Calculations on TiSi₃O₈ [Cmmm] with TM yield a unit cell volume (24 atoms) of 204.6 Å³.